Y2Co2In (space group P4/mbm) by DFT (PBEsol) (remark: doubtful) → net moment per formula unit 0.68 μB
LaCuSn2 (space group P4/nmm) by r2SCAN meta-GGA → net moment 0.00 μB/formula unit
Sc5O6 (space group C2/m) by r2SCAN meta-GGA → magnetic moment 0.00 μB per formula unit
OsZn5 (space group P63/mmc) by r2SCAN meta-GGA → net moment per formula unit 0.00 μB